Crystal & Space group & Theory & d$_{NN}$(Np–O) [Å] & d$_{NN}$(Np–F) [Å] \\
\hline
Np$_2$O$_4$F & C2/m, No. 12 & r²SCAN+U & 2.21 & 2.27 \\